| Crystal | Symmetry | Functional | Absorption of a small sphere in water (400 to 700 nm) [μm²/μm³] | Absorption of a small sphere in water (700 to 1350 nm) [μm²/μm³] |
|---|---|---|---|---|
| GdPd₂Ge₂ (gadolinium palladium germanide) | I4/mmm | r²SCAN | 24 | 6.7 |
| Y₂CuSn₃ intermetallic | Fmmm | r²SCAN | 14 | 3.5 |
| ScRuIrGa intermetallic | Pmmm | r²SCAN | 12 | 8.7 |
| Y₄PtAg₃ intermetallic | Pmm2 | r²SCAN | 30 | 5.7 |
| Ba4MgAu3 | Pmm2 | r²SCAN | 43 | 7.2 |
| CoAl₆Ge₂ (cobalt aluminum germanide) | P-62m | r²SCAN | 6.4 | 3.1 |
| YNiGa₂ intermetallic | Cmcm | r²SCAN | 17 | 5.0 |
| Sc₃Pt₂In₃ intermetallic | P-62m | r²SCAN | 18 | 3.8 |
| Ni₁₆Zr₆Si₇ G-phase | - | r²SCAN | 14 | 5.8 |
| Ni₄ZnSn intermetallic | C2/m | r²SCAN | 23 | 5.8 |
| La₃PSe₂ | C2/m | r2SCAN+rVV10 | 11 | 29 |
| BaCu8As4 | I4/m | r²SCAN | 14 | 7.3 |
| TiPdAg | I4mm | r²SCAN | 12 | 4.9 |
| Nb4BSe5 | C2/m | r²SCAN | 15 | 3.4 |
| Ni₆PtSb (nickel platinum antimonide) | Fm-3m | r²SCAN | 18 | 3.0 |
| Y4Bi2SbSe | P2/m | r2SCAN+rVV10 | 11 | 5.6 |
| La2IrPd3In2 | P3m1 | r²SCAN | 22 | 5.9 |
| AgPd2S4 | Fd-3m | r²SCAN | 16 | 5.3 |
| SrYGa₂ intermetallic | P4/mmm | r²SCAN | 17 | 5.7 |
| SrSn₄ intermetallic | Imma | r²SCAN | 11 | 2.6 |
| CaIr₅P₂ (calcium iridium phosphide) | Immm | r²SCAN | 13 | 5.1 |
| CaYAgIn | F-43m | r²SCAN | 19 | 11 |
| Ho₂Zn₁₇ intermetallic | R-3m | r²SCAN | 8.8 | 4.3 |
| Ir2Si | Pnma | r²SCAN | 11 | 3.8 |